Computed values

Yb3GeO in Pnma, (101) slab | r2SCAN+rVV10 | electron work function 2.76 eV
La2Ir3Pt in R-3m, (0001) slab | DFT (r2SCAN) | electron work function 2.98 eV
rock-salt SnSe in Fm-3m, (110) slab, 10.6 Å slab | DFT (r2SCAN) | electron work function 4.09 eV [lab value: SnSe (Pnma): work function = 3.9 eV]
ScNiSi3 in Cmmm, (100) slab, spin polarization neglected | DFT (r2SCAN) | electron work function 4.64 eV
half-Heusler ScNiSb in F-43m, (110) surface, 10.7 Å film | DFT (PBEsol) | electron work function 3.93 eV
InAlN2 in Pmn21, (010) slab, 17.7 Å slab | DFT-LDA | electron work function 5.19 eV
Pd6P in I4/mmm, (001) slab | DFT (r2SCAN) | electron work function 5.25 eV
RaPd2P2 in P4/nmm, (101) surface | DFT (r2SCAN) | electron work function 4.16 eV